Computed values

At the r2SCAN level, MnHg7O2 in C2/m shows a mass density of 12.07 g/cm^3, an atomisation energy per atom of 1.77 eV atom⁻¹ and a Fermi-level density of states of 0.28 per eV per atom. According to r2SCAN+D3, (HF)₃(NF₃) in P2₁, No. 4 has a mass density of 1.87 g/cm^3 and an energy relative to the most stable decomposition products of 9 meV atom⁻¹. At the r2SCAN level, the copper oxide Cu₃O₄ in P2₁/c, No. 14 shows a mass density of 5.96 g/cm^3, an atomisation energy per atom of 3.96 eV atom⁻¹ and a Fermi-level density of states of 0.35 per eV per atom. At the r2SCAN level, tetragonal RbCrF3 perovskite in I4/mcm shows a mass density of 4.23 g/cm^3 and an atomisation energy per atom of 4.26 eV atom⁻¹. At the r2SCAN level, hexagonal barium titanium trisulfide in P6₃/mmc, No. 194 shows a mass density of 4.02 g/cm^3, an energy relative to the most stable decomposition products of 13 meV atom⁻¹ and an atomisation energy per atom of 5.05 eV atom⁻¹. According to r2SCAN, the cesium strontium rhodium arsenide CsSrRh₄As₄ in P4/mmm, No. 123 has a mass density of 7.04 g/cm^3, an energy relative to the most stable decomposition products of 10 meV atom⁻¹, an atomisation energy per atom of 4.37 eV atom⁻¹ and a Fermi-level density of states of 0.58 per eV per atom. At the r2SCAN level, the rhodium indium lead sulfide Rh₃InPbS₂ in R3̄m, No. 166 shows a mass density of 8.97 g/cm^3, an energy relative to the most stable decomposition products of -9 meV atom⁻¹, an atomisation energy per atom of 4.47 eV atom⁻¹ and a Fermi-level density of states of 0.23 per eV per atom. At the r2SCAN level, ScAlBC in P3̄m1, No. 164 shows a mass density of 3.55 g/cm^3, an atomisation energy per atom of 5.96 eV atom⁻¹ and a Fermi-level density of states of 0.18 per eV per atom.